formula  space group  case  functional  remark  result
Mg<sub>3</sub>CdTe<sub>4</sub>  P-43m, no. 215  -  r2SCAN+rVV10  -  elastic shear modulus 13.2 GPa; modulus of elasticity in tension 35.6 GPa; Poisson's ratio ν 0.35; mass density 4.29 g/cm3; modulus of hydrostatic compression 39.5 GPa; universal anisotropy index (5G_V/G<sub>R</sub> + K<sub>V</sub>/K<sub>R</sub> − 6) 1.0
RbGaPH  P3m1  neutral H vacancy, 36-atom cell, from the pure elements  HSE06  doubtful: it includes the strain energy of another functional's geometry  defect formation enthalpy ΔH<sub>f</sub> 0.93 eV
Ta(110)/cubic GaN(110) junction  -  -  r2SCAN+rVV10  this method failed a lab check: work of separation  work of separation per unit area 3.93 J m-2
LiNbO3-type ZnTiO<sub>3</sub>  R3c, no. 161  -  HSE06+BSE  -  E<sub>b</sub>^exc of the direct-exciton ground state 0.496 eV; real part of the complex refractive index at 589 nm with excitonic effects 2.461